DFT results

With strained cells' levels (r2SCAN, without spin-orbit coupling), we obtain for tetragonal potassium germanide (I41/acd) a hole deformation potential of 0.9 eV.
Calculations on tetragonal AuAg2Ge2Si3P6 (I-42m) (temperature: 900, bands: hse06, carriers: holes, doping: 19) with strained cells' levels (r2SCAN, without spin-orbit coupling) yield a hole deformation potential of 2.6 eV.